GGA-PBE run on YNaTe2 (R-3m) finished: unit-cell volume (hexagonal axes) = 385.6 Å³, number of atoms in the cell = 12, volume per atom = 32.13 Å³
r2SCAN meta-GGA run on ilmenite-type SnMgO3 finished: unit-cell volume (hexagonal axes, Z = 6) = 337.8 Å³, volume per atom = 11.26 Å³
r2SCAN meta-GGA run on In (Pm-3m) finished: unit-cell volume = 28.14 Å³, number of atoms in the cell = 1
r2SCAN meta-GGA run on AuYSe2 (Ama2) finished: unit-cell volume (Z = 4) = 382.6 Å³, volume per atom = 23.91 Å³